Simulation summary

compound	symmetry	system	method	remark	result
orthorhombic antiperovskite Ca3SiO	No. 62	Si 2p XPS peak, reference: silicon, in space group 227	r²SCAN	-	binding energy from the valence band top 97.85 eV; binding energy shift -0.94 eV; initial state part of the shift -0.72 eV; screening part of the shift -0.21 eV
Sb2STe2	No. 166	-	rev-vdW-DF2	-	calculated band gap 0.00 eV
MnB2GeO6	R-3	spins ferromagnetic	mTASK	-	net moment 0.50 μB/atom
Al2AsSb	No. 156	-	TM	-	calculated smallest direct gap 0.581 eV
Ti4La2O11	No. 15	-	r²SCAN	-	electron mass (at 2° from c) 3.9 m_e; electron mass (along b) 17 m_e; electron mass (at 2° from the normal to the bc plane) 36 m_e
Mn2FeSi2	No. 71	fixed FeTi2Si2 cell	r²SCAN	-	density of states within about 0.2 eV of the Fermi level 0.490 states/eV per atom; spin polarisation near the Fermi level -0.09 %; shear modulus (Hill average) 29.19 GPa; Young's modulus (Hill average) 75.11 GPa; largest spin moment on one atom 3.587 μB; Poisson's ratio (Hill average) 0.287
NiMg2SbO6	No. 11	-	r²SCAN+U	-	Curie temperature 8.3 K; mean field temperature 56 K; Curie Weiss temperature 56 K; magnon bandwidth 60 meV
Ca3Ta3MoN8	R-3m	-	r²SCAN	-	largest spin moment within a sphere 0.93 μB
TaW7	P4/mmm	-	GGA-PBEsol	-	shear modulus (Hill average) 148.4 GPa; Young's modulus (Hill average) 383.9 GPa; elastic constant C11 499.8 GPa; elastic constant C12 234.9 GPa; elastic constant C13 197.0 GPa; elastic constant C33 527.6 GPa
YBO2Se	No. 36	point defect V_B, under the most favorable growth conditions for the defect	r²SCAN with HSE06 band edges	further charges may be stable	formation energy with Fermi level at valence band top (charge +1) 4.04 eV; formation energy with Fermi level at valence band top (charge 0) 5.01 eV; formation energy with Fermi level at valence band top (charge -1) 5.47 eV; formation energy with Fermi level at valence band top (charge -2) 7.49 eV; formation energy with Fermi level at valence band top (charge -3) 9.34 eV
CdHgGe2O6	No. 15	-	r²SCAN shifted to the HSE06 gap	-	refractive index at 589 nm (at 19° from a) 1.89; refractive index at 589 nm (along b) 1.91; refractive index at 589 nm (at 38° from c) 2.01
TiHfAs2	No. 164	-	r²SCAN	-	states at the Fermi level 0.38 per eV per atom